Y3RhPt2Zn3 (space group P-62m, No. 189) | r²SCAN | elastic shear modulus: 33.2 GPa | Young's modulus: 90.5 GPa | Poisson's ratio: 0.36 | density: 9.14 g/cm³ | bulk modulus: 109 GPa | universal elastic anisotropy index: 0.26
YAl2N3 (space group Cmc21) | r²SCAN | elastic shear modulus: 82.3 GPa | Young's modulus: 214 GPa | Poisson's ratio: 0.30 | density: 4.12 g/cm³ | bulk modulus: 176 GPa | universal elastic anisotropy index: 0.17
scandium(III) telluride (space group Fddd, No. 70) | r²SCAN | elastic shear modulus: 26 GPa | Young's modulus: 64 GPa
CdCl2-type magnesium chloride | r²SCAN | elastic shear modulus: 10 GPa | Young's modulus: 26 GPa
Ba4ZrTi3(BO3)8 (space group R-3c) | r2SCAN+rVV10 | elastic shear modulus: 36 GPa | Young's modulus: 98 GPa
Mg4IrZn2 (space group R-3m, No. 166) | r²SCAN | elastic shear modulus: 41.9 GPa | Young's modulus: 104 GPa | Poisson's ratio: 0.24 | density: 5.59 g/cm³ | bulk modulus: 67.4 GPa | universal elastic anisotropy index: 0.71
YCd3 (space group Cmcm, No. 63) | r²SCAN | elastic shear modulus: 25.1 GPa | Young's modulus: 66.6 GPa | Poisson's ratio: 0.32 | density: 7.59 g/cm³ | bulk modulus: 62.6 GPa | universal elastic anisotropy index: 1.7
Na2BaHgSb2 (space group Pmc2_1, No. 26) | r2SCAN+rVV10 | elastic shear modulus: 14 GPa | Young's modulus: 36 GPa
LaZn2NbN4 (space group P3121) | r²SCAN | elastic shear modulus: 63 GPa | Young's modulus: 164 GPa
Y2Pd8As (space group P4/mmm, No. 123) | r²SCAN | elastic shear modulus: 53.4 GPa | Young's modulus: 143 GPa | Poisson's ratio: 0.33 | density: 9.82 g/cm³ | bulk modulus: 143 GPa | universal elastic anisotropy index: 0.10
double perovskite La2MgIrO6 | r²SCAN | elastic shear modulus: 66 GPa | Young's modulus: 174 GPa
HgNb6Te8 (space group P-3, No. 147) | r²SCAN | elastic shear modulus: 43 GPa | Young's modulus: 105 GPa
HoIr2Si2 (space group P4/nmm, No. 129) | r²SCAN | elastic shear modulus: 70.1 GPa | Young's modulus: 188 GPa | Poisson's ratio: 0.34 | density: 12.2 g/cm³ | bulk modulus: 198 GPa | universal elastic anisotropy index: 0.02
SrIr3Si7 (space group R-3c, No. 167) | r²SCAN | elastic shear modulus: 103 GPa | Young's modulus: 257 GPa | Poisson's ratio: 0.25 | density: 8.34 g/cm³ | bulk modulus: 171 GPa | universal elastic anisotropy index: 0.04
SbAsSe3 (space group P21/m) | r2SCAN+rVV10 | elastic shear modulus: 11.1 GPa | Young's modulus: 28.9 GPa | Poisson's ratio: 0.30 | density: 5.54 g/cm³ | bulk modulus: 23.4 GPa | universal elastic anisotropy index: 3.6
Mg4In2N (space group I41/amd) | r²SCAN | elastic shear modulus: 50 GPa | Young's modulus: 119 GPa
PbMgO3 (space group R-3) | r²SCAN | elastic shear modulus: 66 GPa | Young's modulus: 171 GPa
MnCoGa2 (space group P4/mmm, No. 123) | r²SCAN | elastic shear modulus: 68.7 GPa | Young's modulus: 172 GPa | Poisson's ratio: 0.25 | density: 8.22 g/cm³ | bulk modulus: 117 GPa | universal elastic anisotropy index: 1.4
V7Al45 (space group C2/m, No. 12) | r²SCAN | elastic shear modulus: 71.8 GPa | Young's modulus: 176 GPa | Poisson's ratio: 0.22 | density: 3.17 g/cm³ | bulk modulus: 105 GPa | universal elastic anisotropy index: 0.05 [expt.: density 3.099 g/cm³ (X-ray)]
Ba3Bi2F (space group Cmcm, No. 63) | r2SCAN+rVV10 | elastic shear modulus: 18.4 GPa | Young's modulus: 46.6 GPa | Poisson's ratio: 0.27 | density: 6.60 g/cm³ | bulk modulus: 33.8 GPa
Ag2AsS3 (space group Imm2) | r²SCAN | elastic shear modulus: 12.0 GPa | Young's modulus: 33.4 GPa | Poisson's ratio: 0.39 | density: 4.73 g/cm³ | bulk modulus: 47.7 GPa | universal elastic anisotropy index: 2.7
Sr2YGaCr2O7 (space group Ima2, No. 46) | r2SCAN+U | elastic shear modulus: 68.0 GPa | Young's modulus: 169 GPa | Poisson's ratio: 0.25 | density: 5.28 g/cm³ | bulk modulus: 108 GPa | universal elastic anisotropy index: 0.31
AcTaO4 (space group P2_1/c, No. 14) | r²SCAN | elastic shear modulus: 37 GPa | Young's modulus: 99 GPa
Fe3B7O13I (space group R3c) | r2SCAN+U | elastic shear modulus: 89 GPa | Young's modulus: 223 GPa
Ti5NbGa3 (space group P63/mcm) | r²SCAN | elastic shear modulus: 78.2 GPa | Young's modulus: 196 GPa | Poisson's ratio: 0.25 | density: 6.19 g/cm³ | bulk modulus: 131 GPa | universal elastic anisotropy index: 0.11
Sm3TiSb5 (space group P6_3/mcm, No. 193) | PBEsol | elastic shear modulus: 40 GPa | Young's modulus: 102 GPa
Mg4RhIrSi2 (space group P-6m2, No. 187) | r²SCAN | elastic shear modulus: 71.4 GPa | Young's modulus: 176 GPa | Poisson's ratio: 0.23 | density: 5.60 g/cm³ | bulk modulus: 100 GPa | universal elastic anisotropy index: 0.32
Li2MnSnS4 (space group Pna2_1, No. 33) | r²SCAN | elastic shear modulus: 16.5 GPa | Young's modulus: 43.5 GPa | Poisson's ratio: 0.32 | density: 2.97 g/cm³ | bulk modulus: 39.2 GPa | universal elastic anisotropy index: 0.13 [expt.: density 2.981 g/cm³ (α, orthorhombic, calculated from X-ray cell)]
Mg2NiF6 (space group P42/mnm) | r2SCAN+U | elastic shear modulus: 51.0 GPa | Young's modulus: 133 GPa | Poisson's ratio: 0.30 | density: 3.73 g/cm³ | bulk modulus: 111 GPa | universal elastic anisotropy index: 1.5
mayenite electride (Ca6Al7O16) | r2SCAN+rVV10 | elastic shear modulus: 54 GPa | Young's modulus: 138 GPa
thulium(III) telluride (space group Fddd, No. 70) | r²SCAN | elastic shear modulus: 25 GPa | Young's modulus: 60 GPa
Hg3(SO4)2(OH)2·H2O (space group C2/c, No. 15) | r2SCAN+rVV10 | elastic shear modulus: 17.5 GPa | Young's modulus: 47.1 GPa | Poisson's ratio: 0.34 | density: 6.30 g/cm³ | bulk modulus: 47.9 GPa | universal elastic anisotropy index: 0.99 [expt.: Hg(OH)2(HgSO4)2(H2O) (monoclinic): density 6.18 g/cm³]